Computed values

| compound | space group | theory | unit-cell volume [Å³] | number of atoms in the cell |
|---|---|---|---|---|
| TaPt | P4/mmm, tetragonal | HISS | 31.84 | 2 |